Simulation summary

compound  space group  system  theory  remark  result
RbCuScTe3  Cmcm  -  r2SCAN+rVV10  -  minimum copper–tellurium bond distance d_min 2.57 Å; minimum scandium–tellurium bond distance d_min 2.91 Å; minimum rubidium–tellurium bond distance d_min 3.64 Å
Hf3CdB4  R-3m  -  DFT (r2SCAN)  -  mean atomic volume 12.8 Å³/atom
Sc2AlHg  Fm-3m  on the lattice of Sc2AlIn  hybrid DFT (HSE06)  -  calculated band-gap energy 0.00 eV
RhCuZn2  Fm-3m  -  DFT (r2SCAN)  -  total magnetic moment per atom 0.00 μB/atom
SnS2  Fd-3m  N dopant on a S site (N_S)  r2SCAN with HSE06 band edges  -  free-to-bound emission linewidth at room temperature (hole capture in charge state -1) 0.42 eV
ZrIr4Zn2Ge  P4/mmm  -  DFT (r2SCAN)  -  Ge 4s orbital occupancy per atom 1.4; occupied Ge 4s band center relative to the Fermi level -10.45 eV; Ge 4p orbital occupancy per atom 3.0; occupied Ge 4p band center relative to the Fermi level -5.44 eV
Tl2MoCl2F4  C2/m  -  r2SCAN+U  -  energy above the convex hull 0.0 meV/atom; theoretical density 5.72 g/cm3; E_form (SOC) -2.012 eV atom⁻¹
CaPbMnBr6  P-31c  -  r2SCAN+U+rVV10  -  Vzz at the Mn nucleus -0.111 ×10²¹ V/m²; quadrupole asymmetry parameter for manganese 0.00; Mn quadrupolar coupling constant CQ (absolute value) 0.884 MHz; highest pure quadrupole resonance frequency of manganese 0.265 MHz; Vzz at the Br nucleus 15.9 ×10²¹ V/m²; quadrupole asymmetry parameter for bromine 0.94
YScRuRh  P4mm  -  DFT (r2SCAN)  -  DOS at EF 0.48 per eV per atom
Cd3NCl2I  Pm  -  hybrid DFT (HSE06)  doubtful: it includes the strain energy of another functional's geometry  ΔEf -0.50 eV atom⁻¹
P63/mmc V2AlC(0001)/Pbca HfO2(011)  -  -  r2SCAN+rVV10 with HSE06 band edges  this method failed a lab check: a barrier's change between two metals on one substrate  φBn 1.43 eV; φBp 4.58 eV
TiCoP  Pnma  -  DFT (r2SCAN)  -  elastic stiffness constant C44 150 GPa; elastic stiffness constant C55 153 GPa; elastic stiffness constant C66 158 GPa
In0.42Sn0.27Ge0.18Si0.13O1.79 glass  -  -  r2SCAN+rVV10  a learned potential made the glass; this method failed its lab check; its conductivities tend to be low  Allen-Feldman thermal conductivity at 100 K 0.401 W/m-K; Allen-Feldman thermal conductivity at 150 K 0.521 W/m-K; Allen-Feldman thermal conductivity at 200 K 0.601 W/m-K; Allen-Feldman thermal conductivity at 250 K 0.656 W/m-K; Allen-Feldman thermal conductivity at 400 K 0.741 W/m-K; Allen-Feldman thermal conductivity at 500 K 0.767 W/m-K
Sc2SnO5  Cmc21  -  r2SCAN+rVV10  -  ΔEf -3.12 eV atom⁻¹
Hf2CuAl3  R-3m  -  DFT (r2SCAN)  -  ΔEf -0.50 eV atom⁻¹
Sr2Ag3Zn2  C2/m  -  DFT (r2SCAN)  -  elastic stiffness constant C46 3.9 GPa